DFT results

| Formula | Symmetry | Theory | DOS(E_F) [per eV per atom] |
|---|---|---|---|
| Mg2Ca6P | #225 | r2SCAN meta-GGA | 0.77 |
| Al5Sr5Ge | #187 | r2SCAN meta-GGA | 0.37 |
| VW2Ru9 | P4/mmm | r2SCAN meta-GGA | 0.90 |
| Fe2Sc2C3 | #12 | r2SCAN meta-GGA | 0.24 |
| Ta2CoS5 | #63 | r2SCAN+rVV10 | 0.13 |
| ZnMg4Ba5 | #123 | r2SCAN meta-GGA | 0.76 |
| AlGa3U2 | #194 | r2SCAN meta-GGA | 0.42 |
| CuPt2Cr | #123 | r2SCAN meta-GGA | 0.45 |
| Rh2ScSb2 | #59 | r2SCAN meta-GGA | 0.50 |
| Hf3ZrAl2 | Fmm2 | r2SCAN meta-GGA | 0.89 |
| Ir2Nd5 | #15 | r2SCAN meta-GGA | 0.95 |
| LaAg4ZnAl2 | R-3m | r2SCAN meta-GGA | 0.42 |
| Pt3Ni | #25 | r2SCAN meta-GGA | 1.12 |
| Ti2Zr2GeSi | #99 | r2SCAN meta-GGA | 0.56 |
| Pd9Sc2Ca | #123 | r2SCAN meta-GGA | 0.67 |
| PdRh2Mg3 | #123 | r2SCAN meta-GGA | 0.35 |
| CoMn3V4 | #47 | r2SCAN meta-GGA | 0.53 |
| Pd5Mg2Sb | #55 | r2SCAN meta-GGA | 0.39 |
| PdLa2O5 | #87 | r2SCAN meta-GGA | 0.34 |
| RhMnCaSi2 | #119 | r2SCAN meta-GGA | 0.36 |
| Sc5AsSe5 | #12 | r2SCAN meta-GGA | 0.34 |
| Zr6RhBi | Pm-3 | r2SCAN meta-GGA | 1.09 |
| Co12Zr2Si7 | #174 | r2SCAN meta-GGA | 0.58 |
| Cr23C6-type Al2Ni21B6 | - | r2SCAN meta-GGA | 0.53 |
| Bi2AuSe | #166 | r2SCAN+rVV10 | 0.46 |
| ZnZr2Y | #99 | r2SCAN meta-GGA | 0.84 |
| AuCu6Pd5 | #65 | r2SCAN meta-GGA | 0.23 |
| Ni6ScGe6 | #71 | r2SCAN meta-GGA | 0.30 |
| VIr2Pt | P4/mmm | r2SCAN meta-GGA | 0.68 |
| Zr2RhIrGe2 | Pmc21 | r2SCAN meta-GGA | 0.60 |
| BiHo2O2 | #139 | r2SCAN meta-GGA | 0.11 |
| HfFe4Au | F-43m | r2SCAN meta-GGA | 0.37 |